First-principles data

[r2SCAN meta-GGA] Ba2Zn3InGa4 in P-4m2: compression modulus = 52 GPa
[r2SCAN meta-GGA] TiRhPd2 in P4/mmm: interband contribution to ε2 at 3 eV = 26, interband contribution to ε2 at 5 eV = 6.0
[HSE03] ThPtIn(10-10) in P-62m, 19.5 Å thick layer: mean density of states in a window of roughly ±0.2 eV centred on EF = 0.526 states/eV per atom
[Meep, on r2SCAN with the gap of HSE06] Li2Ba4SrGa2P4H2S2 in Imm2: wire-grid PER at 248 nm = 46.2 dB, pass-axis transmittance of the wire grid at 248 nm = 41 %
[r2SCAN meta-GGA] antiperovskite Fe3RhN in Pm-3m: mean Fe Bader volume = 10.0 Å³, mean Rh Bader volume = 18.0 Å³, mean N Bader volume = 8.5 Å³
[r2SCAN-L] ZrInSi2 in P4/mmm, on the lattice of ZrInAl2: mean density of states in a window of roughly ±0.2 eV centred on EF = 0.519 states/eV per atom
[r2SCAN+rVV10] amorphous Hf0.91Sc0.09O1.21N0.5 (remark: a learned potential made the glass; this method failed its lab check; its conductivities tend to be low): κAF(100 K) = 0.408 W m-1 K-1, κAF(150 K) = 0.559 W m-1 K-1, κAF(200 K) = 0.677 W m-1 K-1, κAF(250 K) = 0.765 W m-1 K-1, κAF(400 K) = 0.909 W m-1 K-1, κAF(500 K) = 0.953 W m-1 K-1
[r2SCAN meta-GGA] Mg2GaSn in I4/mmm: mean density of states in a window of roughly ±0.2 eV centred on EF = 0.417 states/eV per atom, average vF = 12.12 10⁵ m/s, free-carrier plasma energy averaged over all directions = 9.556 eV, basal-plane Drude plasma energy ħω_p = 10.11 eV, c-axis unscreened plasma energy = 8.339 eV, ⟨ρλ⟩ (orientational average) = 7.763 10⁻¹⁶ Ω m²
[r2SCAN meta-GGA] NbMnRu2 in P4/mmm: softest optical mode frequency at q = 0 (negative if unstable) = 141.2 1/cm
[HSE06 hybrid DFT] Sc2Au4Cu2B in I4/mmm: mean density of states in a window of roughly ±0.2 eV centred on EF = 0.349 states/eV per atom
[HSE06+D3] C2H4FNS in P-1, external pressure of 1 GPa: computed direct band gap = 4.158 eV
[r2SCAN+rVV10 with HSE06 band edges] Mo2N(001)/ZnF2(100) interface (remark: this method failed a lab check: a barrier's change between two metals on one substrate): barrier height ΦBn = 0.876 eV, barrier height ΦBp = 5.28 eV